Calculated properties

[r2SCAN] Pd3Te4 (C2/m): states at Fermi level with spin-orbit coupling = 0.44 per eV per atom
[r²SCAN+rVV10] La6Co2Pt (P-31m): states at Fermi level with spin-orbit coupling = 0.92 per eV per atom, cohesive energy with spin-orbit coupling = 4.66 eV/atom
[r2SCAN] hexagonal LuAgSn (#189): states at Fermi level with spin-orbit coupling = 0.13 per eV per atom
[r2SCAN] Pu2Sc2CBi2 (I4/mmm): states at Fermi level with spin-orbit coupling = 0.93 per eV per atom
[r2SCAN] tetragonal Ti4TaAl3 (#123): states at Fermi level with spin-orbit coupling = 0.70 per eV per atom, cohesive energy with spin-orbit coupling = 4.95 eV/atom
[r2SCAN] hexagonal Hf3Al (#194): states at Fermi level with spin-orbit coupling = 0.49 per eV per atom, cohesive energy with spin-orbit coupling = 5.66 eV/atom
[r2SCAN] hexagonal GdMgPt (#189): states at Fermi level with spin-orbit coupling = 0.65 per eV per atom
[r2SCAN] Ti2PdAu (P4/mmm): states at Fermi level with spin-orbit coupling = 0.78 per eV per atom
[r2SCAN] orthorhombic TaNb3Ir4 (#51): states at Fermi level with spin-orbit coupling = 0.86 per eV per atom, cohesive energy with spin-orbit coupling = 7.10 eV/atom
[r2SCAN] Hf2Pt9In (P4/mmm): states at Fermi level with spin-orbit coupling = 0.37 per eV per atom
[r2SCAN] tetragonal Sr2Pt3Zn4Ga (#115): states at Fermi level with spin-orbit coupling = 0.42 per eV per atom
[r2SCAN] hexagonal DyPdSb (#186): states at Fermi level with spin-orbit coupling = 0.07 per eV per atom
[r2SCAN] hexagonal Pd3Au3Ga2 (#189): states at Fermi level with spin-orbit coupling = 0.48 per eV per atom
[r2SCAN] tetragonal Sr2Pt3AuIn4 (#115): states at Fermi level with spin-orbit coupling = 0.46 per eV per atom
[r2SCAN] triclinic AgAu9Sn2 (#2): states at Fermi level with spin-orbit coupling = 0.32 per eV per atom
[r2SCAN] NiIr2Cu (P4mm): states at Fermi level with spin-orbit coupling = 0.95 per eV per atom, cohesive energy with spin-orbit coupling = 5.25 eV/atom